First-principles data

CsTh6Al7Ge2Si9 in P-6m2
functional: r2SCAN
total spin moment: 0.00 μB per formula unit

tetragonal Ag4EuMg2 in #139
functional: HSE06
remark: another spin order may be lower
magnetic moment: 7.11 μB/formula unit

NaCl-type NdO
functional: HSE06
remark: other calculations of this phase find no net moment
total magnetic moment per formula unit: 3.58 μB

β-GaS
functional: r²SCAN+D4
total magnetic moment per formula unit: 0.00 μB

orthorhombic CdIn2S3Se in #44
functional: r2SCAN
magnetic moment: 0.00 μB per formula unit

monoclinic HfN2Zn in #6
functional: r2SCAN
total spin moment: 0.00 μB/formula unit

monoclinic Pu2RbS8Sb in #8
functional: r²SCAN+rVV10
total magnetic moment: 8.00 μB/formula unit

trigonal HgMnSeTe in #156
functional: PBEsol+SOC
remark: another spin order may be lower
total spin moment: 4.97 μB per formula unit

cubic NiSiV in #216
functional: PBEsol
remark: another spin order may be lower
net magnetic moment: 0.92 μB/formula unit

LiNbO3-type ZnGeO3 in R3c
functional: HSE06
total magnetic moment per formula unit: 0.00 μB

tetragonal Cu24MnS32Sn3W4 in #121
functional: r2SCAN
net magnetic moment: 2.99 μB per formula unit

triclinic AgAsS2 in #2
functional: r²SCAN+rVV10
total spin moment per formula unit: 0.00 μB